Simulation summary

formula & symmetry & case & method & remark & top zone-centre optical mode [cm^-1] \\
\hline
LaSeCl & #62 & - & r2SCAN & without LO-TO splitting & 234 \\
CdZr3N & Pmmm & - & MACE-MPA-0 (machine-learned potential) & without LO-TO splitting & 468 \\
Y2RuSi2 & #127 & - & PET-OMAD-S (machine-learned potential) & without LO-TO splitting & 397 \\
In4BiSb3 & #107 & under an applied pressure of 1.5 GPa & MACE-MPA-0 (machine-learned potential) & without LO-TO splitting & 142 \\
Pd5Ag3 & #65 & +1.6% strain applied along the [010] axis & EAM (force field) & without LO-TO splitting & 202 \\
Mg2MnSbO6 & #1 & - & r2SCAN+U & without LO-TO splitting & 710 \\
Mo3Se2S4 & P3m1 & - & r2SCAN+rVV10 & without LO-TO splitting & 466 \\
MnGe2SeTe2 & I4/mmm & - & PBEsol & not the ground state; without LO-TO splitting & 176 \\
Na2MgSiO4 & #33 & - & r2SCAN & without LO-TO splitting & 1000 \\
In2TeS4 & I4/m & - & PET-OMat-S (machine-learned potential) & without LO-TO splitting & 333 \\
Sr3Ca3Pt3Ag2Au & #5 & under biaxial strain of +2.4% in the (100) plane, other dimensions fixed & r2SCAN & without LO-TO splitting & 170 \\
Ag2CdPbS2Se2 & #42 & - & MACE-MPA-0 (machine-learned potential) & without LO-TO splitting & 254 \\
NiGaSn & F-43m & - & PBEsol & without LO-TO splitting & 203 \\
MgWS4 & P2/c & - & r2SCAN & without LO-TO splitting & 456 \\
TaFeB & #189 & - & r2SCAN & without LO-TO splitting & 549 \\
AgCd2InS4 & #121 & under an applied pressure of 3 GPa & LDA & without LO-TO splitting & 336 \\
FeIr4Al3 & P4/mmm & - & PBEsol & without LO-TO splitting & 412 \\
Zn2Hg2SeTe3 & P3m1 & -2.4% biaxial strain in the (10-10) plane & PBEsol & without LO-TO splitting & 195 \\
RhCu4Al5 & C2/m & - & PBEsol & without LO-TO splitting & 377 \\
LuInV2O8 & #119 & - & r2SCAN & without LO-TO splitting & 934 \\
MgZr2Zn & #123 & - & HSE06 & without LO-TO splitting & 305 \\
SmPd2Ge2 & #139 & - & r2SCAN & without LO-TO splitting & 248 \\
Y2SeH4 & R-3m & on the lattice of Y2SH4 & PBEsol & without LO-TO splitting & 1274 \\
CaY2SnO6 & R3 & - & r2SCAN & without LO-TO splitting & 602 \\